Formula, Method, Cell volume [Å³], Number of atoms in the cell
CrB-type nickel monoboride, TM, 62.72, 8